First-principles data

VCo2Si (space group Fm-3m) by vdW-DF-cx -> unit-cell volume 176.7 Å³, number of formula units Z 4
tantalum palladium sulfide Ta2PdS6 (space group C2/m) by PBE+D3(BJ) -> unit-cell volume (18 atoms) 335.9 Å³
CuSbPCl (space group P3m1) by LDA -> unit-cell volume 80.36 Å³, number of formula units Z 1
intermetallic TaPd2Al (space group Cmmm) by PBEsol -> unit-cell volume (Z = 2) 118.9 Å³
PdSe (space group P42/mmc) by vdW-DF3-opt1 -> unit-cell volume (4 atoms) 86.67 Å³
Cs2Cu(SO4)2·6H2O (space group P21/c) by r2SCAN+U+rVV10 -> unit-cell volume 703.1 Å³, number of formula units Z 2
tetragonal CsO2 by SCAN -> unit-cell volume 139.5 Å³, number of formula units Z 2
intermetallic Ta4NbMo (space group P4/mmm) by PBEsol -> unit-cell volume (6 atoms) 103.1 Å³